With DFT (LDA), we obtain for TaRuCoGa (space group F-43m) (under biaxial strain of -2% in the (111) plane) a net magnetic moment μ of 0.15 Bohr magnetons per atom.

With DFT-PBEsol, we obtain for Mg2NiAl (space group P63/mmc) (uniaxial strain ∥ [1-100]: +0.75%) an average volume per atom of 16.5 Å3/atom.